DFT results

A two-dimensional structure of BiSbS2I2 (space group Pmn21) (layer count 2) was studied in rev-vdW-DF2, where its calculated smallest direct gap equals 1.506 eV. CsIF6 (space group R-3) was studied in HSE, where its calculated smallest direct gap equals 5.437 eV and its median energy of optical transitions equals 10.26 eV.